When Al1 Ge1 O3 (P3̄1m) is calculated with DFT-r2SCAN, the K_0 is 146 GPa.
When Au6 In1 Mn1 (C2/m) is calculated with DFT-r2SCAN, the K_0 is 130 GPa.
We ran DFT-r2SCAN on fluoralforsite (barium fluoride phosphate) and found that its K_0 is 70 GPa.
We ran DFT-PBEsol on Hf3 W1 (Immm) (on the lattice of Ta3W) and found that its K_0 is 213 GPa.